Simulation summary

| Crystal | Symmetry | Method | Remark | Result |
|---|---|---|---|---|
| Zn3SnS4 | I-42m, #121 | GGA-PBEsol | doubtful: the cell is unstable against strain in DFT | elastic constant C11 82.53 GPa; elastic constant C12 57.48 GPa; elastic constant C13 56.93 GPa; elastic constant C33 73.12 GPa; elastic constant C44 -33.43 GPa |
| hashemite (barium chromate) | - | PBE0 | from a calculation that gave no moduli | elastic constant C11 83.7 GPa; elastic constant C12 40.1 GPa; elastic constant C13 40.6 GPa; elastic constant C33 99.2 GPa; elastic constant C44 -3.6 GPa; elastic constant C66 13.0 GPa |
| Mg2ZnGe2O7 | P-421m | rigid-ion Morse (force field) | - | elastic constant C11 49.54 GPa; elastic constant C12 75.00 GPa; elastic constant C13 0.74 GPa; elastic constant C33 47.11 GPa; elastic constant C44 -3.48 GPa |
| AgAlB4 | P6/mmm | MACE-MPA-0 (machine-learned potential) | doubtful: the cell is unstable against strain in DFT | elastic constant C11 371.3 GPa; elastic constant C12 159.3 GPa; elastic constant C13 135.2 GPa; elastic constant C33 339.8 GPa; elastic constant C44 -41.88 GPa |
| Ca2SrCl6 | P-62m, #189 | vdW-DF2 | doubtful: the cell is unstable against strain in DFT | elastic constant C11 -15.88 GPa; elastic constant C12 119.7 GPa; elastic constant C13 28.59 GPa; elastic constant C33 54.09 GPa; elastic constant C44 20.73 GPa |
| CsNiS2 | R-3m, #166 | PET-OMat-S (machine-learned potential) | - | elastic constant C11 49.96 GPa; elastic constant C12 65.31 GPa; elastic constant C13 34.02 GPa; elastic constant C33 89.44 GPa; elastic constant C44 -0.55 GPa; max. Γ phonon freq. (computed cell) 263.4 cm^-1 |